First-principles data

Within r2SCAN+U, NiCo₂Mn₃(PO₄)₆ (space group P1, #1) is found to have a μ_Ni of -1.71 μB.

ZnRu₇Si₈ (space group I4/mmm, #139) (near pair) was studied in HSE (remark: doubtful: it includes the strain energy of another functional's geometry), where its E(pair) − E(isolated defects) equals -0.271 eV.

KNaSe (space group Pnma, #62) (temperature: 300 K) was studied in r2SCAN+rVV10, where its cubic-to-harmonic force ratio in percent at classical thermal displacements equals 25, its 4ph percentage of the scattering rate of heat-carrying modes equals 12 and its coherence contribution to lattice thermal conductivity in percent equals 10.

Within r2SCAN+U shifted to the HSE06 gap, CrTiAsO₆ (space group P3̄1c, #163) is found to have a direct optical absorption onset E_onset at 1 μm⁻¹ of 3.90 eV, a theoretical offset of the absorption onset above the band gap of 0.05 eV, a direct optical absorption onset E_onset at 10 μm⁻¹ of 4.20 eV, an α at 589 nm (direct transitions only) of 0.00 per μm and a photovoltaic efficiency limit of a 0.5 μm film from direct optical transitions of 0.1 %.

ZrTi2NiPd3As4 (space group Pm) was studied in r²SCAN, where its partial DOS of Zr 4d states at E_F per eV and Zr atom equals 0.26, its partial DOS of Ti 3d states at E_F per eV and Ti atom equals 0.46, its partial DOS of Ni 3d states at E_F per eV and Ni atom equals 0.21, its partial DOS of Pd 4d states at E_F per eV and Pd atom equals 0.072, its partial DOS of As 4s states at E_F per eV and As atom equals 0.004 and its partial DOS of As 4p states at E_F per eV and As atom equals 0.073.

C₇H₅NO₅Sr (space group P1̄, #2) was studied in r2SCAN+rVV10, where its principal EFG component V_zz at the Sr site equals -5.62 ×10²¹ V/m², its EFG asymmetry parameter η at the Sr site equals 0.68, its absolute value of the nuclear quadrupole coupling constant of strontium equals 41.4 MHz, its highest-frequency Sr NQR line equals 6.64 MHz, its principal EFG component V_zz at the N site equals -9.04 ×10²¹ V/m² and its EFG asymmetry parameter η at the N site equals 0.28.

SrMgPd (space group Pnma) was studied in r²SCAN, where its interband ε_2 at 0.5 eV equals 54, its interband ε_2 at 0.75 eV equals 48, its interband ε_2 at 1 eV equals 36, its interband ε_2 at 1.25 eV equals 24, its interband ε_2 at 1.5 eV equals 19 and its interband ε_2 at 2 eV equals 12.

Holes in ThSe₂ (space group Pnma, #62) was studied in r2SCAN + SOC (remark: The undoped crystal's own electrons and holes change the coefficient by 10 μV/K or more up to 10¹⁸ per cm³ at 900 K, and the second set's often at heavier doping and lower temperature too. Those values hang on the gap, and on giving electrons and holes the same relaxation time. r2SCAN usually makes a gap too narrow. HSE06 gives these bands a gap of 1.03 eV), where its maximum S²σ/τ at 300 K equals 9.2 ×10¹⁰ W/(m K² s), its maximum S²σ/τ at 600 K equals 27 ×10¹⁰ W/(m K² s) and its maximum S²σ/τ at 900 K equals 45 ×10¹⁰ W/(m K² s).